Calculated properties

| crystal | symmetry | case | functional | remark | (+/2+) charge transition level above the VBM [eV] | (+/2+) charge transition level below the CBM [eV] |
|---|---|---|---|---|---|---|
| rhombohedral NaLuS2 | R-3m, #166 | lutetium self-interstitial | HSE06 hybrid DFT | further charges may be stable | 2.78 | 0.50 |